First-principles data

Cs5RbCl6 (P-3m1) / GGA-PBEsol / conventional cell volume (12 atoms) 479.7 Å³ / volume per atom 39.97 Å³
Rb2B2S7 (C2/c) / r²SCAN+rVV10 / unit-cell volume 1049 Å³ / number of formula units Z 4
Ag2GaSn (P-6m2) / PET-MAD-S 1.6 (machine-learned potential) / volume of the conventional unit cell 78.65 Å³ / number of formula units Z 1 / volume per atom 19.66 Å³
Ca2AuO2Cl (R-3m) / r²SCAN / cell volume (hexagonal axes) 339.7 Å³ / number of formula units Z 3 / volume per atom 18.87 Å³